Task: estimate the DFT (r2SCAN) result for orthorhombic Ni₅RhZn₆ (Cmmm).
Answer: 44 component of the elastic stiffness tensor in Voigt notation 120 GPa, 55 component of the elastic stiffness tensor in Voigt notation 122 GPa and 66 component of the elastic stiffness tensor in Voigt notation 28.8 GPa

Q: What does r²SCAN+rVV10 give for orthorhombic CsTlPb₂Cl₆ (Amm2)?
A: The shortest Pb–Cl bond length is 2.83 Å, the shortest Tl–Cl bond length is 3.24 Å and the shortest Cs–Cl bond length is 3.45 Å.

Task: estimate the DFT (r2SCAN) result for scheelite-type LuVO₄ (temperature: 300, grain: 20).
Answer: r2SCAN Boltzmann-transport lattice thermal conductivity κl along the best-conducting direction at 300 K 6.73 W/m·K, mean κ_lat at 300 K with no phonon–isotope scattering (r2SCAN phonon BTE) 6.30 W/m·K, Γ_4ph/Γ_total of heat-carrying phonons at 300 K (r2SCAN, BTE) 2.8 %, Λ at κ_cum/κL = 0.5 (r2SCAN phonon BTE, 300 K) 34.3 nm, phononic thermal conductivity κph parallel to the crystallographic a axis at 300 K from the BTE at the r2SCAN level 6.73 W/m·K and component of the lattice thermal conductivity tensor along b at 300 K (DFT-r2SCAN, BTE) 6.73 W/m·K
In the lab, LuVO4 (zircon type, I41/amd) shows a thermal conductivity of 7.96 W/(m K) (along a).

Q: What does DFT (r2SCAN) give for cubic TiAl₇ (Fm3̄m)?
A: The N(E) within ~0.2 eV of EF is 0.605 states/eV per atom.